Crystal; Symmetry; Method; Result
F11Np2Pu; Ibam, No. 72; r2SCAN+U; "sizes of spin moments (with spin-orbit coupling, Np) 2.48 μB; sizes of spin moments (with spin-orbit coupling, Pu) 4.26 μB; net spin moment (with spin-orbit coupling) 10.58 μB per formula unit"
rock-salt AmN; -; r2SCAN; "sizes of spin moments (with spin-orbit coupling, Am) 5.38 μB; sizes of spin moments (with spin-orbit coupling, N) 0.32 μB; net spin moment (with spin-orbit coupling) 5.83 μB per formula unit"
Sc5Sn3; I4/mcm, No. 140; r2SCAN; "sizes of spin moments (with spin-orbit coupling, Sc) 0.48 μB; net spin moment (with spin-orbit coupling) 3.85 μB per formula unit"
Rb3BiNp2O9; P-3m1; r2SCAN; sizes of spin moments (with spin-orbit coupling, Np) 0.99 μB
AuBr6Pd2; C2/m, No. 12; r2SCAN+rVV10; sizes of spin moments (with spin-orbit coupling, Au) 0.30 μB
NiPtRh; Cmcm, No. 63; r2SCAN; "sizes of spin moments (with spin-orbit coupling, Ni) 1.02 μB; sizes of spin moments (with spin-orbit coupling, Rh) 0.79 μB; sizes of spin moments (with spin-orbit coupling, Pt) 0.36 μB; net spin moment (with spin-orbit coupling) 2.08 μB per formula unit"
Mo2S2Se4Ta; R3m, No. 160; r2SCAN+rVV10; "sizes of spin moments (with spin-orbit coupling, Ta) 0.25 μB; net spin moment (with spin-orbit coupling) 0.57 μB per formula unit"
CrMg30O32Sn; P4/mmm, No. 123; r2SCAN+U; sizes of spin moments (with spin-orbit coupling, Cr) 3.04 μB
O6PuRb2Sc; Fm-3m, No. 225; r2SCAN; sizes of spin moments (with spin-orbit coupling, Pu) 1.09 μB
AmBa2CoCu2O7; Pmm2, No. 25; r2SCAN+U; "sizes of spin moments (with spin-orbit coupling, Cu) 0.60 μB; sizes of spin moments (with spin-orbit coupling, Co) 2.03 μB; sizes of spin moments (with spin-orbit coupling, Am) 5.00 μB"
Ce3InPdPt2Sn2; Amm2, No. 38; r2SCAN; sizes of spin moments (with spin-orbit coupling, Ce) 0.88 μB
Ra2CmO4; Pbam, No. 55; r2SCAN; sizes of spin moments (with spin-orbit coupling, Cm) 5.31 μB